At the PET-MAD-S 1.6 (machine-learned potential) level, monoclinic NbAlF5 (space group C2/m) shows a volume of the conventional unit cell of 180.6 Å³ and a number of formula units Z of 2.

At the r2SCAN level, tetragonal La2CuN2F2 (space group I4/mmm) shows a unit cell volume of 208.7 Å³ and a number of atoms in the cell of 14.

According to r2SCAN+rVV10, rhombohedral Bi2MoTe2 (space group R-3m) has a unit cell volume (hexagonal axes, Z = 3) of 461.6 Å³ and a volume per atom of 30.77 Å³.

According to r2SCAN+rVV10, rhombohedral Zr4Te9 (space group R-3m) has a unit cell volume (hexagonal axes, Z = 6) of 2428 Å³ and a volume per atom of 31.13 Å³.

According to PBEsol, Cs2PbBr3I (space group I4mm) has a volume of the unit cell of 629.3 Å³, a number of formula units Z of 2 and a volume per atom of 44.95 Å³.

According to r2SCAN+D3(BJ)+SOC, monoclinic Cu3AuAg8 (space group C2/m) has a unit cell volume of 372.5 Å³, a number of atoms in the cell of 24 and a volume per atom of 15.52 Å³.

At the PBEsol level, cubic Lu2Os2O7 (space group Fd-3m) (remark: doubtful) shows a volume of the unit cell (Z = 8) of 1019 Å³ and a volume per atom of 11.58 Å³.

At the PBE+U level, orthorhombic FeMoO3F2 (space group Cmcm) shows a unit cell volume of 376.9 Å³ and a number of atoms in the cell of 28.